Calculated properties

aluminum hafnium telluride AlHfTe (space group P4/nmm); r2SCAN+D4; unit cell volume 130.2 Å³; number of atoms in the cell 6
SrAgAs (space group P-6m2); HSE06 hybrid DFT; unit cell volume (3 atoms) 76.61 Å³
Hf2Ag5Au3 (space group Amm2); SOGGA; unit cell volume (20 atoms) 347.2 Å³
TiSeF8 (space group Immm); r2SCAN+rVV10; unit cell volume (Z = 2) 254.6 Å³
BaAu2ZnSn intermetallic (space group I-4m2); r2SCAN meta-GGA; unit cell volume 246.7 Å³; number of atoms in the cell 10; volume per atom 24.67 Å³
Y2MnRh4As3 (space group P-4m2); r2SCAN meta-GGA; unit cell volume 173.7 Å³; number of formula units Z 1; volume per atom 17.37 Å³
Sm3MnPO3Te (space group P4/nmm); r2SCAN meta-GGA; unit cell volume (18 atoms) 339.7 Å³
vanadium tantalum titanium carbide V2TaTiC4 (space group P2/c); r2SCAN meta-GGA; unit cell volume 156.5 Å³; number of atoms in the cell 16
Y4P3Se (space group I4/mmm); r2SCAN meta-GGA; unit cell volume 369.4 Å³; number of atoms in the cell 16
Ta2Co intermetallic (space group I4/mcm); DFT (PBEsol); unit cell volume 180.6 Å³; number of formula units Z 4; volume per atom 15.05 Å³
cesium thallium tin chloride CsTl3Sn2Cl12 (space group P-4m2); DFT (PBEsol); unit cell volume 499.0 Å³; number of formula units Z 1
tantalum nitride Ta2N3 (space group Immm); r2SCAN meta-GGA; unit cell volume 119.8 Å³; number of formula units Z 2
Li4ClF3 (space group Pm-3m); MACE-MPA-0 (machine-learned potential); unit cell volume (8 atoms) 89.50 Å³; volume per atom 11.19 Å³
cesium potassium iridium fluoride Cs2KIrF6 (space group Fm-3m); r2SCAN meta-GGA; unit cell volume (Z = 4) 753.6 Å³
MnAu intermetallic (space group Pm-3m); DFT (PBE) (remark: not the ground state); unit cell volume 33.27 Å³; number of atoms in the cell 2
Sb4SeTe5 (space group P2/m); r2SCAN+D3(BJ); unit cell volume 318.5 Å³; number of formula units Z 1